Calculated properties

Compound  Space group  System  Method  Average transverse strain [%]
InGaN2  R3m  +3% uniaxial strain along [0001]  PBEsol  -0.669
rhombohedral LiScS2  R-3m  +1.5% [1-100] uniaxial strain  PBEsol  -0.317
hcp Lu  -  +1% [0001] uniaxial strain  PBEsol  -0.165
cooperite (PtS)  -  -0.75% [001] uniaxial strain  PBEsol  0.378
trigonal YScAlN3  P3m1  +1.2% [1-100] uniaxial strain  LDA  -0.296